Simulation summary

cubic AlHfSr2O6 [Fm-3m] by MACE-MPA-0 (machine-learned potential) → unit cell volume (Z = 4) 505.6 Å³, volume per atom 12.64 Å³